{"formula": "Sr2BaTeO6", "sg": "R-3", "xc": "HSE06", "calculated smallest direct band-gap energy Eg,dir [eV]": 5.39, "calculated band-gap energy (incl. SOC) [eV]": 4.98, "calculated direct band gap with SOC [eV]": 5.40, "experiment": "Sr2BaTeO6 (phase not stated): optical gap = 5.16 eV (powder, doped with Dy3+, x = 0.02, diffuse reflectance Tauc plot)"}
{"formula": "Bi2AgBa6I3", "sg": "C2/m", "xc": "r2SCAN+rVV10", "zz component of the Ag electric-field-gradient tensor in its principal axis system [×10²¹ V/m²]": 12.6, "silver electric field gradient (EFG) asymmetry parameter": 0.69, "zz component of the Bi electric-field-gradient tensor in its principal axis system [×10²¹ V/m²]": 7.87, "bismuth electric field gradient (EFG) asymmetry parameter": 0.91, "Bi quadrupolar coupling magnitude [MHz]": 80.3, "highest ν_NQR(Bi) [MHz]": 12.4}
{"formula": "magnesium metasilicate", "sg": "Pna2_1", "xc": "HSE06", "calculated smallest direct band-gap energy Eg,dir [eV]": 6.76, "calculated band-gap energy (incl. SOC) [eV]": 6.76, "experiment": "MgSiO3 (enstatite, Pbca): band gap = 8.8 eV (300 K, normal-incidence specular reflectance)"}
{"formula": "a-O-Al (40 at.% Al, balance O)", "case": "Eu_Al, site-to-site average", "xc": "HSE06", "remark": "this method failed its lab check; a learned potential made the glass; the carrier often lies away from the defect", "(0/+1) CTL above the VBM [eV]": 0.73, "(0/+1) CTL below the CBM [eV]": 4.73}
{"formula": "TiW(111) [bcc (111)] grown on hexagonal silicon nitride (0001)", "xc": "r2SCAN+rVV10", "shortest nearest-neighbor distance across the interface [angstrom]": 1.98, "interface dipole potential step ΔV [eV]": -0.630}
{"formula": "triclinic niobium trisulfide", "case": "for T = 600 K", "xc": "r2SCAN+rVV10", "lattice contribution to the thermal conductivity [W/mK]": 5.6, "κ_lat without phonon-isotope scattering [W/mK]": 5.6, "polycrystalline lattice thermal conductivity (100 nm grain size) [W/mK]": 3.9, "phonon thermal diffusivity [mm²/s]": 2.7, "isochoric volumetric heat capacity [MJ/(m³ K)]": 2.07, "heat-capacity-weighted relative anharmonic linewidth (% of phonon frequency)": 2.1}
{"formula": "CuAg9", "sg": "P4/m", "xc": "PET-OMAD-S (machine-learned potential)", "heat of formation [eV per atom]": 0.03}
{"formula": "titanium aluminide (001) grown on Ba2ZrO4(001)", "xc": "r2SCAN+rVV10", "remark": "this method failed a lab check: work of separation", "interfacial work of separation [J/m²]": 1.21}
{"formula": "CoHfSi2", "sg": "Immm", "xc": "r2SCAN", "CIELAB lightness L*": 75, "redness (a*)": -3, "b* coordinate in CIELAB colour space": 1, "chroma (C*ab)": 3}
{"formula": "Mn2MoC", "sg": "C222_1", "xc": "r2SCAN", "bulk modulus B0 [GPa]": 160}
{"formula": "Pu2CdK3O9", "sg": "P-3m1", "xc": "r2SCAN", "electron density-of-states effective mass [m_0]": 3.3, "effective density of states in the conduction band at room temperature [per cm³]": 1.5e+20, "ΔE to next CB (same spin) [eV]": 0.14, "exchange splitting between the conduction band minima of the two spin channels [eV]": 0.19, "mh [m_0]": 7.3, "mdh* [m_0]": 4.0}
{"formula": "In7GaBi4", "sg": "C2/m", "xc": "r2SCAN+rVV10", "plasma frequency [eV]": 4.95, "root mean square (RMS) electron velocity on the Fermi surface [×10⁵ m/s]": 8.53, "ρ0 × λ [×10⁻¹⁶ Ω m²]": 18.2, "ħω_p,min [eV]": 3.65, "max. plasma freq. [eV]": 6.16, "product of resistivity and electron mean free path along the most favourable axis [×10⁻¹⁶ Ω m²]": 12.7}
{"formula": "Sn3Pb4Ce3", "sg": "Cmmm", "xc": "r2SCAN", "ρλ along the worst axis [×10⁻¹⁶ Ω m²]": 25.8, "degree of transport spin polarisation [%]": -1}
{"formula": "Mn3Fe3P4O16", "sg": "P2_1", "xc": "r2SCAN", "shear modulus [GPa]": 34, "E-modulus [GPa]": 91}
{"formula": "NbSr2N3", "sg": "C2/c", "case": "S_N, frac. coords [0.17, 0.34, 0.37], Wyckoff symbol 8f", "xc": "r2SCAN with HSE06 band edges", "0–0 transition energy for hole capture starting from charge state 0 [eV]": 2.38, "structural relaxation energy after a defect of charge 0 captures a hole [eV]": 0.67, "mean phonon energy ħω for hole capture at q = 0 [meV]": 52, "lower-bound Huang-Rhys factor for capture of a hole by the defect with charge 0": 12.9, "peak emission energy Eem for hole capture at charge 0 (if radiative) [eV]": 1.70}
{"formula": "IrRuCa2O6", "sg": "C2/m", "xc": "r2SCAN", "Ru quadrupolar coupling magnitude [MHz]": 125, "highest ν_NQR(Ru) [MHz]": 37.2}
{"formula": "SrNa2Se2", "sg": "P-3m1", "case": "(11-20) in-plane biaxial strain of +1%", "xc": "mTASK", "remark": "doubtful", "orientationally averaged effective hole mass (harmonic average) [m_0]": 1.060}
{"formula": "HgCu2SiSTe2Se", "sg": "Cm", "case": "strained +2.4% in shear between [001] and [010]", "xc": "PBEsol", "E_strained − E_unstrained [meV/atom]": 1.092, "shearing stress [GPa]": 0.613}
{"formula": "amorphous As19Si18Sb5Se58", "xc": "r2SCAN+rVV10", "remark": "a learned potential made the glass; its conductivities tend to be high", "Cahill-Pohl minimum thermal conductivity at room temperature [W/mK]": 0.26, "high-temperature minimum thermal conductivity (Cahill model) [W/mK]": 0.26, "P-wave velocity VP [km/s]": 2.19, "shear sound velocity [km/s]": 1.16}
{"formula": "GaY4S2", "sg": "Cmcm", "xc": "r2SCAN", "C44 [GPa]": 28.6, "C55 [GPa]": 43.8, "C66 [GPa]": 70.4}
{"formula": "aluminum arsenide (111)B deposited on aluminum phosphide (111)A, coincidence cell 4", "xc": "r2SCAN+rVV10 with dielectric-dependent hybrid r2SCAN band edges", "remark": "not checked against measurements", "valence-band edge of AlAs above that of AlP [eV]": 0.69, "conduction-band edge of AlAs above that of AlP [eV]": 0.38}
{"formula": "a-In0.85Si0.08Mg0.07O1.5", "xc": "r2SCAN+rVV10", "remark": "a learned potential made the glass", "electronic dielectric constant": 4.16, "static dielectric constant": 13.6}
{"formula": "NbMnF6", "sg": "P-1", "xc": "r2SCAN+U shifted to the HSE06 gap", "calculated absorption threshold measured from the band-gap energy [eV]": 0.08, "E_onset (direct absorption, α = 10/μm) [eV]": 5.01, "optical absorption coefficient for vertical transitions at a wavelength of 589 nm [per μm]": 0.00, "maximum theoretical PV efficiency for a 0.5-micrometer-thick absorber (direct absorption only) [%]": 2.8}
{"formula": "BaAl2Se4", "sg": "Cccm", "xc": "r2SCAN+rVV10", "NN Al–Se separation [angstrom]": 2.38, "NN Ba–Se separation [angstrom]": 3.37}